TiHfTe₄ [Pc] by GGA-PBEsol → cell volume 316.1 Å³, number of formula units Z 2
AuLi₂Si [F4̄3m] by optB86b-vdW → cell volume 222.5 Å³, number of formula units Z 4
Ni2GaAl [Fm-3m] by r²SCAN → cell volume 188.5 Å³, number of formula units Z 4, volume per atom 11.78 Å³
PbGe3Te8 [P422] by GGA-PBEsol → cell volume 337.7 Å³, number of atoms in the cell 12
GaSrAtO₆ [P3̄1c] by r²SCAN → cell volume 260.3 Å³, number of atoms in the cell 18
Ag3CuCl4 [I-42m] by HSE → cell volume 409.4 Å³, number of atoms in the cell 16
CoNa₂S₂ [P4₂/nmc] by r2SCAN+rVV10 → cell volume (10 atoms) 201.9 Å³
Li2Mg2InGa3Al2Te8 [P21] by r2SCAN+rVV10 → cell volume (36 atoms) 1101 Å³